Calculated properties

Formula; Symmetry; Case; Functional; Remark; Formation energy with Fermi level in mid gap [eV]
NiAgSbS3; P2_12_12_1; Sb_Ni, at the defect's most favorable μ limit; r²SCAN with HSE06 band edges; further charges may be stable; 0.55